{"formula": "tetragonal Cu2InGaTe4", "sg": "I-4", "xc": "r²SCAN+rVV10", "remark": "without LO-TO splitting", "maximum zone-center phonon frequency (no LO-TO splitting) [cm⁻¹]": 199}
{"formula": "tetragonal Ag2RhF6", "sg": "P42/mnm", "xc": "r2SCAN meta-GGA", "remark": "has imaginary modes; without LO-TO splitting", "maximum zone-center phonon frequency (no LO-TO splitting) [cm⁻¹]": 528}